Simulation summary

* SnO/MoSi2N4 vdW heterojunction: r2SCAN+rVV10 with HSE06 band edges E_c(SnO) - E_c(MoSi2N4) 1.48 eV
* ZrSe2/Mo0.5W0.5Se2 vdW heterojunction: r2SCAN+rVV10 with HSE06 band edges E_c(ZrSe2) - E_c(Mo0.5W0.5Se2) -1.18 eV
* PtO2/WSe2 vdW heterojunction: r2SCAN+rVV10 with HSE06 band edges E_c(PtO2) - E_c(WSe2) -1.10 eV
* GaSe/Sb2Te2Se vdW heterojunction: r2SCAN+rVV10 with HSE06 band edges E_c(GaSe) - E_c(Sb2Te2Se) 1.060 eV
* MoO3/Cu2WS4 vdW heterojunction: r2SCAN+rVV10 with HSE06 band edges (remark: unreliable, as it has next to no gap) E_c(MoO3) - E_c(Cu2WS4) -1.42 eV
* GeH on InSe: r2SCAN+rVV10 with HSE06 band edges E_c(GeH) - E_c(InSe) 0.913 eV
* GeS/GaS vdW heterojunction: r2SCAN+rVV10 with HSE06 band edges E_c(GeS) - E_c(GaS) 0.424 eV
* GaTe on PtTe2: r2SCAN+rVV10 with HSE06 band edges E_c(GaTe) - E_c(PtTe2) 0.308 eV
* WSSe/MoTe2 vdW heterojunction: r2SCAN+rVV10 with HSE06 band edges E_c(WSSe) - E_c(MoTe2) 0.376 eV
* Mg(OH)2/In2Se3-oct vdW heterojunction: r2SCAN+rVV10 with HSE06 band edges (remark: unreliable, as it has next to no gap) E_c(Mg(OH)2) - E_c(In2Se3-oct) 3.32 eV
* InOBr/WTeSe vdW heterojunction: r2SCAN+rVV10 with HSE06 band edges E_c(InOBr) - E_c(WTeSe) -0.334 eV
* ZnPS3/arsenene vdW heterojunction: r2SCAN+rVV10 with HSE06 band edges E_c(ZnPS3) - E_c(arsenene) 0.165 eV
* PtTe2/PdS2 vdW heterojunction: r2SCAN+rVV10 with HSE06 band edges E_c(PtTe2) - E_c(PdS2) 0.0597 eV
* MgCl2/HfS2 vdW heterojunction: r2SCAN+rVV10 with HSE06 band edges E_c(MgCl2) - E_c(HfS2) 3.13 eV
* LaOBr/HfNBr vdW heterojunction: r2SCAN+rVV10 with HSE06 band edges E_c(LaOBr) - E_c(HfNBr) 1.65 eV
* GaS/Mo0.75W0.25Se2 vdW heterojunction: r2SCAN+rVV10 with HSE06 band edges E_c(GaS) - E_c(Mo0.75W0.25Se2) 0.236 eV
* ScOBr/antimonene vdW heterojunction: r2SCAN+rVV10 with HSE06 band edges E_c(ScOBr) - E_c(antimonene) 0.113 eV
* ZrS2/WSSe vdW heterojunction: r2SCAN+rVV10 with HSE06 band edges E_c(ZrS2) - E_c(WSSe) -1.63 eV
* In2Se3-oct/HfSeS vdW heterojunction: r2SCAN+rVV10 with HSE06 band edges E_c(In2Se3-oct) - E_c(HfSeS) -0.657 eV
* MoS2 on Mo0.5W0.5Se2: r2SCAN+rVV10 with HSE06 band edges E_c(MoS2) - E_c(Mo0.5W0.5Se2) -0.469 eV